{"formula": "LaI2 (lanthanum diiodide)", "sg": "I4/mmm, tetragonal", "xc": "DFT-r2SCAN", "ΔHf [eV atom⁻¹]": -1.64}
{"formula": "ordered SiI0.5Cl0.5", "sg": "P3m1, trigonal", "xc": "r²SCAN+rVV10", "ΔHf [eV atom⁻¹]": -0.49}
{"formula": "Ca(OH)Cl·5H2O", "sg": "P1, triclinic", "xc": "r²SCAN+D3", "ΔHf [eV atom⁻¹]": -1.32}
{"formula": "ScAsTe", "sg": "P4/nmm", "xc": "DFT-PBE", "ΔHf [eV atom⁻¹]": -0.97}
{"formula": "TiTaIrPt5", "sg": "P4/mmm, tetragonal", "xc": "DFT-r2SCAN", "ΔHf [eV atom⁻¹]": -0.80}
{"formula": "VTiSi4", "sg": "F222, orthorhombic", "xc": "DFT-r2SCAN", "ΔHf [eV atom⁻¹]": -0.48}
{"formula": "NaGaBr2Cl2", "sg": "Fmm2, orthorhombic", "xc": "DFT-r2SCAN", "ΔHf [eV atom⁻¹]": -1.44}
{"formula": "YbNiAl4", "sg": "Cmcm, orthorhombic", "xc": "DFT-r2SCAN", "ΔHf [eV atom⁻¹]": -0.53}
{"formula": "CuPt-ordered In0.5Al0.5P", "xc": "DFT-PBEsol", "ΔHf [eV atom⁻¹]": -0.37}
{"formula": "half-Heusler MgCuBi", "sg": "F-43m, cubic", "xc": "DFT-PBE", "ΔHf [eV atom⁻¹]": -0.13}
{"formula": "SrRu2Ge2", "sg": "I4/mmm", "xc": "DFT-PBE", "ΔHf [eV atom⁻¹]": -0.48}
{"formula": "La2RhSiP", "sg": "P4/nmm, tetragonal", "xc": "DFT-r2SCAN", "ΔHf [eV atom⁻¹]": -1.34}
{"formula": "ordered In0.5Ga0.5Te0.5Se0.5", "sg": "Ima2, orthorhombic", "xc": "DFT-PBEsol", "ΔHf [eV atom⁻¹]": -0.36}
{"formula": "LiCu2", "sg": "P-3m1", "xc": "optB86b-vdW", "ΔHf [eV atom⁻¹]": 0.00}
{"formula": "rock-salt YN", "sg": "Fm-3m", "xc": "DFT-r2SCAN", "ΔHf [eV atom⁻¹]": -1.96, "measured": "formation enthalpy = -71.5 kcal/mol (fcc, 298 K)"}
{"formula": "Pb2(BF4)IF2", "sg": "Cm", "xc": "optB86b-vdW", "ΔHf [eV atom⁻¹]": -2.38}
{"formula": "Ce2Ir5B2", "sg": "R-3m, rhombohedral", "xc": "DFT-PBE", "ΔHf [eV atom⁻¹]": -0.74}
{"formula": "LaMgO", "sg": "P4/nmm, tetragonal", "xc": "vdW-DF3-opt2", "ΔHf [eV atom⁻¹]": -1.92}
{"formula": "rutile ruthenium dioxide", "xc": "DFT-r2SCAN", "ΔHf [eV atom⁻¹]": -1.18, "measured": "formation enthalpy = -305 kJ/mol (tetragonal, 298 K)"}
{"formula": "CrVO4 (chromium vanadate)", "sg": "Cmmm, orthorhombic", "xc": "r²SCAN+U", "ΔHf [eV atom⁻¹]": -2.28}
{"formula": "ordered Ta0.5Nb0.5C", "sg": "P-3m1, trigonal", "xc": "DFT-PBEsol", "ΔHf [eV atom⁻¹]": -0.28}
{"formula": "KOH·3H2O", "sg": "Amm2, orthorhombic", "xc": "r²SCAN+rVV10", "ΔHf [eV atom⁻¹]": -1.17}
{"formula": "Fe3SnC", "sg": "Pm-3m, cubic", "xc": "DFT-PBE", "ΔHf [eV atom⁻¹]": 0.05}
{"formula": "ScNbS4", "sg": "P2, monoclinic", "xc": "DFT-r2SCAN", "ΔHf [eV atom⁻¹]": -1.49}